Computed values

With r2SCAN, we obtain for crystalline Tc₃Nb on an a-ZrO₂ substrate (remark: a learned potential made the glass; this method failed its lab check) an effective work function of 3.988 eV.
Calculations on crystalline HfScN₂ on an a-Al₂O₃ substrate, interfacial oxygen 2 nm⁻² with r2SCAN (remark: a learned potential made the glass; this method failed its lab check) yield an effective work function of 3.934 eV.
Calculations on crystalline TaZrN2 on amorphous HfO2 with 4.5 O/nm² between them with r2SCAN (remark: a learned potential made the glass; this method failed its lab check) yield an effective work function of 4.264 eV.
With r2SCAN, we obtain for AlTi on an a-SiO₂ substrate (remark: a learned potential made the glass) an effective work function of 4.08 eV, a work function of the separated electrode of 4.02 eV and an unrelaxed work of separation of 1.28 J m⁻².
With r2SCAN, we obtain for Pd₃Hf on an a-Al₂O₃ substrate (remark: a learned potential made the glass; this method failed a lab check: effective work function on HfO₂) an effective work function of 4.39 eV.
Calculations on crystalline Ru₃Be on an a-HfSiO₄ substrate with r2SCAN (remark: a learned potential made the glass; this method failed its lab check) yield an effective work function of 4.733 eV.
With r2SCAN, we obtain for AlSc on an a-ZrO₂ substrate (remark: a learned potential made the glass; this method failed a lab check: effective work function on HfO₂) an effective work function of 3.68 eV.
Calculations on Ta3Ca on amorphous HfO2 with r2SCAN (remark: a learned potential made the glass; this method failed a lab check: effective work function on HfO₂) yield an effective work function of 3.36 eV.